Computed values

wurtzite CdO by PBE => unit cell volume (Z = 2) 67.36 Å³
rhombohedral CaY₃In₈ [R3m] by PBEsol => conventional cell volume (hexagonal axes, 36 atoms) 889.2 Å³
tetragonal Cs₄UO₂(PO₄)₂ [P4₂/nmc] by r2SCAN => unit cell volume (34 atoms) 664.4 Å³
CaCu2S2 [P-3m1] by PET-MAD-S 1.6 (machine-learned potential) => unit cell volume 85.79 Å³, number of formula units Z 1
cubic Cs₂TlMnCl₆ [Fm-3m] by r2SCAN => unit cell volume (40 atoms) 1223 Å³
fct FePt by r²SCAN-L => unit cell volume 28.02 Å³, number of formula units Z 1
orthorhombic CrPt₄Pd [Pmmm] by HSE06 => unit cell volume 89.94 Å³, number of atoms in the cell 6
tetragonal Cu₃InSb₂ [I4/mmm] by rev-vdW-DF2 => volume of the unit cell (Z = 2) 238.1 Å³
bcc Ag by LAK => cell volume 39.05 Å³, number of atoms in the cell 2, volume per atom 19.53 Å³
tetragonal Tl₂PtBr₅Cl [I4mm] by r2SCAN => conventional cell volume (18 atoms) 540.8 Å³, volume per atom 30.04 Å³
zinc-blende MgSe by PBEsol => unit cell volume (8 atoms) 209.2 Å³, volume per atom 26.15 Å³
rhombohedral SnC [R3m] by PET-MAD-S 1.6 (machine-learned potential) => cell volume (hexagonal axes) 1062 Å³, number of atoms in the cell 66
cubic Cs₂SiH₆ [Fm-3m] by PBEsol => unit-cell volume 576.6 Å³, number of formula units Z 4
orthorhombic CaVSi₄O₁₁ [Pna2₁] by r²SCAN+U => volume of the unit cell (Z = 4) 1041 Å³
trigonal NbSi₅C₃Ge₃ [P3m1] by GFN1-xTB (tight binding) => cell volume (Z = 1) 198.4 Å³
hexagonal ThFe₂H₂ [P6/mmm] by r²SCAN+rVV10 => cell volume (5 atoms) 59.93 Å³, volume per atom 11.99 Å³
orthorhombic CrB by PET-OMAD-S (machine-learned potential) => unit cell volume 65.06 Å³, number of atoms in the cell 8
monoclinic SnSi₅C₆ [C2] by GFN1-xTB (tight binding) => unit cell volume (Z = 2) 276.9 Å³
monoclinic LaPrAg₂O₅ [Cm] by PBEsol => cell volume (18 atoms) 256.5 Å³
rhombohedral MnHf₃Se₇ [R-3] by r²SCAN+rVV10 => unit cell volume (hexagonal axes, Z = 6) 1682 Å³
LuAg2 [I4/mmm] by r2SCAN => cell volume V (Z = 2) 120.4 Å³, volume per atom 20.06 Å³
BiCuS2 [Pnma] by r²SCAN+D4 => unit cell volume (16 atoms) 346.2 Å³
hawleyite (CdS) by MACE-MPA-0 (machine-learned potential) => volume of the unit cell (8 atoms) 210.4 Å³
tetragonal Cs₂SnCl₄Br₂ [I4/mmm] by r2SCAN => unit-cell volume (18 atoms) 605.8 Å³